Compound & Symmetry & System & Theory & Remark & 600 K Seebeck coefficient when doped to 1e+18 carriers per cubic centimeter [uV/K] & 600 K Seebeck coefficient when doped to 1e+19 carriers per cubic centimeter [uV/K] & 600 K Seebeck coefficient when doped to 1e+20 carriers per cubic centimeter [uV/K] & 600 K Seebeck coefficient when doped to 1e+21 carriers per cubic centimeter [uV/K] \\
\hline
NH$_4$In(HPO$_3$)$_2$ & P6$_3$mc & electrons in the conduction band & r2SCAN + spin-orbit coupling & - & -566 & -370 & -187 & -51 \\
AgInS2 & R-3m & holes & HSE06 + spin-orbit coupling & - & 742 & 546 & 348 & 158 \\
WO2Cl2 & Pmc21 & holes & HSE06 + spin-orbit coupling & - & 812 & 614 & 416 & 225 \\
CuGeAsS & R3m & free holes & r2SCAN + spin-orbit coupling & The undoped crystal's own electrons and holes change the coefficient by 10 μV/K or more up to 10²⁰ per cm³ at 300 K, up to 10²⁰ at 600 K and up to 10²¹ at 900 K, and the second set's often at heavier doping and lower temperature too. Those values, of which some even have their sign reversed, hang on the overlap, and on giving electrons and holes the same relaxation time. r2SCAN can close a real gap. HSE06 gives these bands a gap of 0.40 eV & -75 & -68 & 16 & 73 \\
C2H3AgN4 & C2/c & valence-band holes & HSE06 + spin-orbit coupling & - & 765 & 567 & 368 & 166 \\
Ba4CaF10 & I4/m & electrons & HSE06 + spin-orbit coupling & - & -504 & -308 & -136 & -50 \\
Ag$_2$Hf(PO$_4$)$_2$ & P-3 & electrons in the conduction band & r2SCAN + spin-orbit coupling & - & -519 & -323 & -144 & -35 \\
alpha-BaCu$_2$S$_2$ & - & free holes & r2SCAN + spin-orbit coupling & - & 592 & 395 & 210 & 94 \\